Computed values

We ran DFT-r2SCAN on Pd5Sc (space group P-62m, hexagonal) and found that its shear modulus G is 51.4 GPa, its tensile modulus is 140 GPa, its negative ratio of transverse to axial strain is 0.36, its ρ is 10.3 g/cm³, its bulk modulus B is 166 GPa and its AU is 0.26. We ran r2SCAN+U on MoVGa2O6 (space group C2/c, monoclinic) and found that its shear modulus G is 50.2 GPa, its tensile modulus is 136 GPa, its negative ratio of transverse to axial strain is 0.35, its ρ is 5.14 g/cm³, its bulk modulus B is 144 GPa and its AU is 0.87. We ran DFT-r2SCAN on Tb3NS3 (space group Pnma, orthorhombic) and found that its shear modulus G is 37.4 GPa, its tensile modulus is 96.0 GPa, its negative ratio of transverse to axial strain is 0.28, its ρ is 6.56 g/cm³, its bulk modulus B is 71.5 GPa and its AU is 0.47. We ran r2SCAN+rVV10 on CdMgTe2 (space group P3m1, trigonal) and found that its shear modulus G is 12.8 GPa, its tensile modulus is 34.8 GPa, its negative ratio of transverse to axial strain is 0.36, its ρ is 4.78 g/cm³, its bulk modulus B is 40.2 GPa and its AU is 0.23. When RuDy2Si2 (space group C2/m, monoclinic) is calculated with DFT-r2SCAN, the shear modulus G is 66 GPa and the tensile modulus is 165 GPa. We ran DFT-r2SCAN on AlTi4Ge7 (space group I-4m2, tetragonal) and found that its shear modulus G is 88.4 GPa, its tensile modulus is 213 GPa, its negative ratio of transverse to axial strain is 0.20, its ρ is 6.32 g/cm³, its bulk modulus B is 118 GPa and its AU is 0.16. When InMgCa2N (space group P4/mmm, tetragonal) is calculated with DFT-r2SCAN, the shear modulus G is 40.2 GPa, the tensile modulus is 98.1 GPa, the negative ratio of transverse to axial strain is 0.22, the ρ is 3.62 g/cm³, the bulk modulus B is 57.8 GPa and the AU is 0.52. When TiAuS2 (space group R-3m, rhombohedral) is calculated with DFT-r2SCAN, the shear modulus G is 37.0 GPa, the tensile modulus is 97.7 GPa, the negative ratio of transverse to axial strain is 0.32, the ρ is 6.80 g/cm³, the bulk modulus B is 77.8 GPa and the AU is 2.6. We ran DFT-r2SCAN on Cs2MnFeC6N6 (space group Fm-3m, cubic) and found that its shear modulus G is 14 GPa and its tensile modulus is 39 GPa. We ran DFT-r2SCAN on V2ScGdGe2 (space group I4mm, tetragonal) and found that its shear modulus G is 55 GPa and its tensile modulus is 136 GPa. We ran DFT-r2SCAN on Ru4MnTa3 (space group P4/mmm, tetragonal) and found that its shear modulus G is 106 GPa and its tensile modulus is 278 GPa. In experiments on Sr2MnWO6 (cubic, (NH4)3FeF6 type, Fm-3m), the density is 6.59 g/cm³ (calculated from lattice constant). When Sr2MnWO6 (space group P21/c) is calculated with r2SCAN+U, the shear modulus G is 63.8 GPa, the tensile modulus is 166 GPa, the negative ratio of transverse to axial strain is 0.30, the ρ is 6.53 g/cm³, the bulk modulus B is 139 GPa and the AU is 0.11. We ran r2SCAN+rVV10 on GeSe (space group Cmcm, orthorhombic) and found that its shear modulus G is 18 GPa and its tensile modulus is 46 GPa. We ran DFT-r2SCAN on Y2MgNi3Ge4 (space group P-4m2) and found that its shear modulus G is 56.1 GPa, its tensile modulus is 144 GPa, its negative ratio of transverse to axial strain is 0.28, its ρ is 6.61 g/cm³, its bulk modulus B is 111 GPa and its AU is 0.24. When CuSe (space group F-43m) is calculated with DFT-r2SCAN, the shear modulus G is 12 GPa and the tensile modulus is 34 GPa. When AlPd48P15 (space group Cm, monoclinic) is calculated with DFT-r2SCAN, the shear modulus G is 33 GPa and the tensile modulus is 92 GPa. We ran r2SCAN+U on Mn3YBa2O7 (space group Pmmm, orthorhombic) and found that its shear modulus G is 69.7 GPa, its tensile modulus is 176 GPa, its negative ratio of transverse to axial strain is 0.26, its ρ is 5.88 g/cm³, its bulk modulus B is 120 GPa and its AU is 0.37. When AlPt2CaGe (space group P4/nmm, tetragonal) is calculated with DFT-r2SCAN, the shear modulus G is 18.8 GPa, the tensile modulus is 53.3 GPa, the negative ratio of transverse to axial strain is 0.42, the ρ is 9.51 g/cm³, the bulk modulus B is 107 GPa and the AU is 17. When Zn3Ag2Nb (space group P4/mmm, tetragonal) is calculated with DFT-r2SCAN, the shear modulus G is 42.5 GPa, the tensile modulus is 114 GPa, the negative ratio of transverse to axial strain is 0.34, the ρ is 8.91 g/cm³, the bulk modulus B is 119 GPa and the AU is 2.1. When InMgAsTe (space group R3m, rhombohedral) is calculated with DFT-r2SCAN, the shear modulus G is 20 GPa and the tensile modulus is 52 GPa. We ran DFT-r2SCAN on MnW4Ta5 (space group P4/mmm, tetragonal) and found that its shear modulus G is 89.5 GPa, its tensile modulus is 241 GPa, its negative ratio of transverse to axial strain is 0.34, its ρ is 17.3 g/cm³, its bulk modulus B is 256 GPa and its AU is 0.18. As measured, Pt2KS3 (phase not stated) has a density of 6.44 g/cm³ (288 K). We ran DFT-r2SCAN on Pt2KS3 (space group R-3m, rhombohedral) and found that its shear modulus G is 17.4 GPa, its tensile modulus is 45.2 GPa, its negative ratio of transverse to axial strain is 0.30, its ρ is 6.27 g/cm³, its bulk modulus B is 31.7 GPa and its AU is 3.2. When ZnCoFe2N (space group P4/mmm, tetragonal) is calculated with DFT-r2SCAN, the shear modulus G is 88.3 GPa, the tensile modulus is 230 GPa, the negative ratio of transverse to axial strain is 0.30, the ρ is 7.73 g/cm³, the bulk modulus B is 196 GPa and the AU is 0.66. When Y3GaSe2 (space group C2/m) is calculated with DFT-r2SCAN, the shear modulus G is 41 GPa and the tensile modulus is 103 GPa. When Y6Ge3TeSe2 (space group C2/m, monoclinic) is calculated with r2SCAN+rVV10, the shear modulus G is 46.1 GPa, the tensile modulus is 113 GPa, the negative ratio of transverse to axial strain is 0.23, the ρ is 5.58 g/cm³, the bulk modulus B is 69.9 GPa and the AU is 0.61. When ZrMn2SiC (space group Cmcm) is calculated with DFT-r2SCAN, the shear modulus G is 87.8 GPa, the tensile modulus is 223 GPa, the negative ratio of transverse to axial strain is 0.27, the ρ is 6.25 g/cm³, the bulk modulus B is 160 GPa and the AU is 0.47. When AlGaZnLi2S5 (space group C222, orthorhombic) is calculated with r2SCAN+rVV10, the shear modulus G is 27 GPa and the tensile modulus is 70 GPa. We ran DFT-r2SCAN on RuCoSrSi2 (space group I-4m2, tetragonal) and found that its shear modulus G is 67.6 GPa, its tensile modulus is 159 GPa, its negative ratio of transverse to axial strain is 0.18, its ρ is 5.78 g/cm³, its bulk modulus B is 71.6 GPa and its AU is 1.1. When NH4HCO3 (Pccn) is measured, the density is 1.586 g/cm³ (298 K). We ran r2SCAN+rVV10 on teschemacherite (NH4HCO3) and found that its shear modulus G is 7.4 GPa, its tensile modulus is 20.1 GPa, its negative ratio of transverse to axial strain is 0.37, its ρ is 1.64 g/cm³, its bulk modulus B is 21.9 GPa and its AU is 6.3. When NiKP3O9 (space group R3, rhombohedral) is calculated with r2SCAN+U, the shear modulus G is 36.3 GPa, the tensile modulus is 84.0 GPa, the negative ratio of transverse to axial strain is 0.16, the ρ is 2.70 g/cm³, the bulk modulus B is 40.6 GPa and the AU is 0.19. When BiAg2LaS4 (space group P2/m, monoclinic) is calculated with DFT-r2SCAN, the shear modulus G is 14.8 GPa, the tensile modulus is 41.3 GPa, the negative ratio of transverse to axial strain is 0.39, the ρ is 6.28 g/cm³, the bulk modulus B is 60.5 GPa and the AU is 2.7. We ran DFT-r2SCAN on ZnPdRhMn (space group F-43m, cubic) and found that its shear modulus G is 67.0 GPa, its tensile modulus is 177 GPa, its negative ratio of transverse to axial strain is 0.32, its ρ is 9.80 g/cm³, its bulk modulus B is 168 GPa and its AU is 1.2.